First-principles data

We ran r2SCAN+rVV10 on body-centered cubic Ta(110)/orthorhombic Sc$_2$Te$_3$(001) and found that its shortest distance across is 2.80 Å and its interface dipole is 0.341 eV.

We ran r2SCAN+rVV10 on NaNpH2Cl8 (space group P-1) and found that its elastic constant (C11) is 18.7 GPa, its elastic constant (C12) is 4.5 GPa, its elastic constant (C13) is 6.7 GPa, its elastic constant (C22) is 16.5 GPa, its elastic constant (C23) is 5.3 GPa and its elastic constant (C33) is 26.5 GPa.

We ran HSE06 on an atomically thin sheet of InBr$_3$ (indium bromide) and found that its ionization energy is 8.19 eV.

We ran B1WC on RaAuSeF (space group P4/nmm) ((110)-plane biaxial strain: -1%) and found that its calculated smallest direct gap is 1.105 eV.

When BaIr$_2$Ge$_2$ (barium iridium germanide) (space group I4/mmm) is calculated with r2SCAN, the shear modulus is 50.1 GPa, the Young's modulus is 124 GPa, the Poisson ratio is 0.23, the density is 10.4 g/cm³, the hydrostatic bulk modulus is 66.4 GPa and the universal anisotropy index is 1.4.

When CdSiO$_3$ (space group C2/c) is calculated with r2SCAN shifted to the HSE06 gap, the refractive index at 589 nm (at 24° from a) is 1.74, the refractive index at 589 nm (along b) is 1.77 and the refractive index at 589 nm (at 38° from c) is 1.80. In the lab, CdSiO3 (orthorhombic) shows a refractive index of 1.739 (at 589 nm, single value listed).

We ran r2SCAN on BaLa2MnTeS4 (space group I4/mcm) and found that its volume is 26.7 Å³/atom.

We ran r2SCAN on the Ti-V-Mn compound TiV$_6$Mn$_2$ (space group C2/m) and found that its reflectance (450 nm) is 57 %, its reflectance (550 nm) is 61 %, its reflectance (633 nm) is 60 % and its reflectance (650 nm) is 60 %.

We ran r2SCAN+rVV10 on KSb$_5$S$_8$ (space group Pc) and found that its bulk modulus is 24 GPa.

When the Mg-Zr-Au compound Mg$_2$ZrAu (space group Pnma) is calculated with r2SCAN, the net magnetic moment is 0.00 μB/atom.

When YCoGe$_2$ (yttrium cobalt germanide) (space group Cmcm) is calculated with r2SCAN, the mean linear thermal expansion (1000 K) is 11.3 ppm/K.

We ran r2SCAN with HSE06 band edges on a P substitutional on Si in La$_2$SiO$_4$Se (space group Pbcm) (in the growth limit that most favours this defect) and found that its formation energy with Fermi level at valence band top (charge +1) is -0.87 eV and its formation energy with Fermi level at valence band top (charge -1) is 3.96 eV.

When TbMoO4Cl (space group C2/m) is calculated with r2SCAN, the isochoric specific heat at 298 K is 0.388 J/(g K).

When a native K interstitial in KGeH$_3$ (space group P2$_1$/m) is calculated with HSE06, the transition level above valence band (+1/0) is 2.93 eV and the transition level below conduction band (+1/0) is 0.18 eV.

When ZnZrNb$_2$O$_8$ (zinc zirconium niobium oxide) (space group P2) is calculated with r2SCAN, the formation energy is -2.91 eV/atom.

We ran PBEsol on Sr$_7$MgSi$_4$ (strontium magnesium silicide) (space group P$\bar{4}$3m) (remark: doubtful: two programs disagree under PBEsol) and found that its shear modulus (Hill average) is 6.33 GPa, its Young's modulus (Hill average) is 17.81 GPa and its Poisson's ratio (Hill average) is 0.407.